Computed values

formula, symmetry, method, result, measured
LaY3N4, P2/c, HSE06 hybrid DFT, optical dielectric constant 8.33; refractive index n 2.89; Δn 0.013; below-gap reflectance 0.236; electronic part of the polarisability (α_el) 21.2 Å³ per formula unit, -
HfS2, P21/m, r2SCAN meta-GGA, optical dielectric constant 8.71; lattice contribution to the static dielectric constant 7.41; refractive index n 2.95; Δn 0.287; below-gap reflectance 0.244; electronic part of the polarisability (α_el) 10.4 Å³ per formula unit, "HfS2 (CdI2 type, P-3m1): electronic permittivity = 5.3 (in the basal plane, 298 K, infrared reflectance); HfS2 (P-3m1): refractive index = 2.49"
Zn(HSeO3)2·2H2O, P21/c, r2SCAN and r2SCAN+rVV10, optical dielectric constant 2.95; lattice contribution to the static dielectric constant 3.28; refractive index n 1.72; Δn 0.097; below-gap reflectance 0.070; electronic part of the polarisability (α_el) 16.3 Å³ per formula unit, -
ThP₂S₆, P4₂/m, r2SCAN and r2SCAN+rVV10, optical dielectric constant 4.90; lattice contribution to the static dielectric constant 3.12; refractive index n 2.21; Δn 0.264; below-gap reflectance 0.143; electronic part of the polarisability (α_el) 31.8 Å³ per formula unit, -